Compound & Symmetry & Functional & Result \\
\hline
Sr2Eu(PO4)2 & No. 166 & r2SCAN & cell volume (hexagonal axes, Z = 3) 499.2 Å³ \\
Na2TlGaSe4 & No. 82 & r2SCAN+rVV10 & cell volume V (16 atoms) 453.0 Å³; volume per atom 28.31 Å³ \\
Ti2PdN & No. 166 & r2SCAN & unit cell volume (hexagonal axes) 152.3 Å³; number of atoms in the cell 12 \\
Cu6W5S10I6 & No. 1 & r2SCAN+rVV10 & unit cell volume 1214 Å³; number of atoms in the cell 54; volume per atom 22.48 Å³ \\
La3Mg2Co & No. 65 & r2SCAN & volume of the conventional unit cell (12 atoms) 348.4 Å³; volume per atom 29.03 Å³ \\
CsRb2AgF4 & No. 44 & vdW-DF3-opt2 & cell volume V (Z = 2) 344.8 Å³; volume per atom 21.55 Å³ \\
FeTlAs & No. 25 & r2SCAN+rVV10 & volume of the unit cell (12 atoms) 257.3 Å³; volume per atom 21.44 Å³ \\
KIrS2 & No. 194 & r2SCAN & cell volume (8 atoms) 160.1 Å³ \\
AlGa2P2As & No. 119 & PBE & unit-cell volume 262.8 Å³; number of atoms in the cell 12; volume per atom 21.90 Å³ \\
Sn2AsI & No. 26 & rev-vdW-DF2 & volume of the unit cell (Z = 2) 253.5 Å³; volume per atom 31.69 Å³ \\
ordered Mg0.5Cd0.5S0.5Se0.5 & No. 25 & PBEsol & unit-cell volume (4 atoms) 101.3 Å³ \\
Ag7Au2Cu6 & R3 & PET-MAD-S 1.6 (machine-learned potential) & volume of the conventional unit cell (hexagonal axes, Z = 3) 736.2 Å³ \\
HfTa2Ru3 & No. 123 & PBEsol & unit cell volume (Z = 1) 94.88 Å³ \\
TlNaF2 & No. 166 & PBEsol & unit-cell volume (hexagonal axes, 12 atoms) 195.0 Å³ \\
Ca3AtO6 & No. 148 & r2SCAN & cell volume (hexagonal axes, Z = 6) 911.4 Å³; volume per atom 15.19 Å³ \\
Ga3Al2P3Sb2 & R3m & PBEsol & unit cell volume (hexagonal axes) 704.3 Å³; number of formula units Z 3 \\
K2Cd2W2Te4Br3Cl3 & R3 & r2SCAN+rVV10 & conventional cell volume (hexagonal axes) 2740 Å³; number of atoms in the cell 96; volume per atom 28.54 Å³ \\
Ba2La7In3N3 & No. 65 & PBE & conventional cell volume 865.5 Å³; number of atoms in the cell 30 \\
RbNa2Bi & Cmcm & PBEsol & unit cell volume 641.3 Å³; number of atoms in the cell 16 \\
Ga3NAs2 & Imm2 & HISS & unit cell volume (12 atoms) 215.6 Å³ \\
Sr2HfSnO6 & Fm-3m & SevenNet-l3i5 (machine-learned potential) & cell volume V 561.6 Å³; number of atoms in the cell 40; volume per atom 14.04 Å³ \\
Na4Zn3V3O12Cl & R3c & r2SCAN & cell volume (hexagonal axes, 138 atoms) 2103 Å³ \\
Sc6In4GaSn & No. 139 & r2SCAN & cell volume V 521.1 Å³; number of formula units Z 2 \\
KNO3 phase II & - & HSE06 & cell volume V 329.6 Å³; number of formula units Z 4; volume per atom 16.48 Å³ \\